{"formula": "AsRhSe", "sg": "P2₁3, no. 198", "xc": "HISS", "volume of the conventional unit cell [Å³]": 207.4, "number of atoms in the cell": 12}
{"formula": "ZrNiSb", "sg": "P-6m2", "xc": "r²SCAN", "volume of the conventional unit cell [Å³]": 55.86, "number of formula units Z": 1, "volume per atom [Å³]": 18.62}
{"formula": "potassium copper iron oxide (K₂CuFeO₄)", "sg": "R3̄m, no. 166", "xc": "r²SCAN+U", "volume of the conventional unit cell (hexagonal axes, 24 atoms) [Å³]": 293.5}
{"formula": "intermetallic ZrIr", "sg": "Cmcm, no. 63", "xc": "PET-MAD-S 1.6 (machine-learned potential)", "volume of the conventional unit cell [Å³]": 294.2, "number of formula units Z": 8}